Compound	Symmetry	Theory	Unit cell volume (hexagonal axes) [Å³]	Number of formula units Z	Volume per atom [Å³]
LiSbO₃	#148	DFT (PBEsol)	342.0	6	11.40